Simulation summary

r2SCAN run on tetragonal K2TeO2F4 in I4/m, tetragonal finished: elastic stiffness C11 = 28.8 GPa, elastic stiffness C12 = 11.7 GPa, elastic stiffness C13 = 12.5 GPa, elastic stiffness C33 = 35.1 GPa, elastic stiffness C44 = 7.6 GPa, elastic stiffness C66 = 7.7 GPa
r2SCAN run on triclinic KBa7Sr7Gd(O2)16 in P1, triclinic finished: incompressibility = 74 GPa
r²SCAN+rVV10 run on orthorhombic CuC5O2N2H3Br in Pmc2_1, orthorhombic finished: μ_Cu = 0.62 μB, μ_O = 0.05 μB, μ_N = 0.05 μB, μ_Br = 0.10 μB
HSE06 run on tetragonal CsAgC2 in P4/mmm, tetragonal finished: calculated band gap = 3.41 eV